Calculations on Ni<sub>2</sub>Co<sub>3</sub> (space group R-3m) with DFT (r2SCAN) yield an unscreened free-carrier plasma energy ħω_p of 7.15 eV, a lowest principal unscreened plasma frequency of 6.40 eV, a lowest plasmon excitation energy of 11.85 eV, a quasi-static Q<sub>LSPR</sub> (−ε<sub>1</sub>/ε<sub>2</sub>) at 633 nm of 0.55, a percentage of solar radiation absorbed by an opaque slab of 28 % and a luminous transmittance T<sub>lum</sub> for a 10 nm thin film of 21 %.

With DFT (r2SCAN), we obtain for MgNi3B (space group Pm-3m) an unscreened free-carrier plasma energy ħω_p of 3.85 eV, a lowest plasmon excitation energy of 16.24 eV, a quasi-static Q<sub>LSPR</sub> (−ε<sub>1</sub>/ε<sub>2</sub>) at 633 nm of 0.50, a percentage of solar radiation absorbed by an opaque slab of 41 %, a luminous transmittance T<sub>lum</sub> for a 10 nm thin film of 33 % and a mean imaginary part of the interband dielectric function from 800 to 2500 nm of 35.

With DFT (r2SCAN), we obtain for Au<sub>4</sub>Pd<sub>3</sub>Y (space group I4/mmm) an unscreened free-carrier plasma energy ħω_p of 3.81 eV, a lowest principal unscreened plasma frequency of 3.23 eV, a percentage of solar radiation absorbed by an opaque slab of 41 %, a luminous transmittance T<sub>lum</sub> for a 10 nm thin film of 25 %, a hyperbolic bandwidth of 0.00 eV and a mean imaginary part of the interband dielectric function from 800 to 2500 nm of 39.

Calculations on Cr<sub>3</sub>V<sub>3</sub>B<sub>4</sub> (space group Amm2) with DFT (r2SCAN) yield an unscreened free-carrier plasma energy ħω_p of 3.51 eV, a lowest principal unscreened plasma frequency of 3.44 eV, a percentage of solar radiation absorbed by an opaque slab of 41 %, a luminous transmittance T<sub>lum</sub> for a 10 nm thin film of 18 %, a hyperbolic bandwidth of 0.00 eV and a mean imaginary part of the interband dielectric function from 800 to 2500 nm of 43.

Calculations on Y3GeN2 (space group P63/mmc) with DFT (r2SCAN) yield an unscreened free-carrier plasma energy ħω_p of 3.41 eV, a lowest principal unscreened plasma frequency of 1.32 eV, a lowest plasmon excitation energy of 13.22 eV, a quasi-static Q<sub>LSPR</sub> (−ε<sub>1</sub>/ε<sub>2</sub>) at 633 nm of 0.22, a percentage of solar radiation absorbed by an opaque slab of 49 % and a luminous transmittance T<sub>lum</sub> for a 10 nm thin film of 44 %.

Calculations on Ga<sub>3</sub>RhHf<sub>4</sub> (space group Pmm2) with DFT (r2SCAN) yield an unscreened free-carrier plasma energy ħω_p of 3.44 eV, a lowest principal unscreened plasma frequency of 2.12 eV, a lowest plasmon excitation energy of 15.64 eV, a quasi-static Q<sub>LSPR</sub> (−ε<sub>1</sub>/ε<sub>2</sub>) at 633 nm of 0.14, a percentage of solar radiation absorbed by an opaque slab of 42 % and a luminous transmittance T<sub>lum</sub> for a 10 nm thin film of 30 %.

Calculations on Mg8AuZn2 (space group Immm) with DFT (r2SCAN) yield an unscreened free-carrier plasma energy ħω_p of 6.04 eV, a lowest principal unscreened plasma frequency of 5.63 eV, a lowest plasmon excitation energy of 11.26 eV, a quasi-static Q<sub>LSPR</sub> (−ε<sub>1</sub>/ε<sub>2</sub>) at 633 nm of 0.79, a percentage of solar radiation absorbed by an opaque slab of 24 % and a luminous transmittance T<sub>lum</sub> for a 10 nm thin film of 14 %.

Calculations on Au<sub>2</sub>AgSc (space group Pmmn) with DFT (r2SCAN) yield an unscreened free-carrier plasma energy ħω_p of 5.40 eV, a lowest principal unscreened plasma frequency of 4.51 eV, a lowest plasmon excitation energy of 10.02 eV, a quasi-static Q<sub>LSPR</sub> (−ε<sub>1</sub>/ε<sub>2</sub>) at 633 nm of 0.53, a percentage of solar radiation absorbed by an opaque slab of 36 % and a luminous transmittance T<sub>lum</sub> for a 10 nm thin film of 38 %.

Calculations on Mg4In4Sn5 (space group I4/m) with DFT (r2SCAN) yield an unscreened free-carrier plasma energy ħω_p of 6.30 eV, a lowest principal unscreened plasma frequency of 6.12 eV, a lowest plasmon excitation energy of 12.30 eV, a quasi-static Q<sub>LSPR</sub> (−ε<sub>1</sub>/ε<sub>2</sub>) at 633 nm of 1.6, a percentage of solar radiation absorbed by an opaque slab of 14 % and a luminous transmittance T<sub>lum</sub> for a 10 nm thin film of 13 %.

Calculations on SnTi<sub>3</sub>B (space group Pm-3m) with DFT (r2SCAN) yield an unscreened free-carrier plasma energy ħω_p of 2.78 eV, a lowest plasmon excitation energy of 17.61 eV, a percentage of solar radiation absorbed by an opaque slab of 51 %, a luminous transmittance T<sub>lum</sub> for a 10 nm thin film of 23 % and a mean imaginary part of the interband dielectric function from 800 to 2500 nm of 22.

With DFT (r2SCAN), we obtain for Pt<sub>2</sub>BaP<sub>2</sub> (space group I4/mmm) an unscreened free-carrier plasma energy ħω_p of 4.92 eV, a lowest principal unscreened plasma frequency of 3.89 eV, a lowest plasmon excitation energy of 12.76 eV, a quasi-static Q<sub>LSPR</sub> (−ε<sub>1</sub>/ε<sub>2</sub>) at 633 nm of 0.19, a percentage of solar radiation absorbed by an opaque slab of 47 % and a luminous transmittance T<sub>lum</sub> for a 10 nm thin film of 38 %.

Calculations on InCu<sub>5</sub>Y<sub>12</sub> (space group Immm) with DFT (r2SCAN) yield an unscreened free-carrier plasma energy ħω_p of 1.55 eV, a lowest principal unscreened plasma frequency of 1.28 eV, a lowest plasmon excitation energy of 12.35 eV, a quasi-static Q<sub>LSPR</sub> (−ε<sub>1</sub>/ε<sub>2</sub>) at 633 nm of 0.40, a percentage of solar radiation absorbed by an opaque slab of 42 % and a luminous transmittance T<sub>lum</sub> for a 10 nm thin film of 32 %.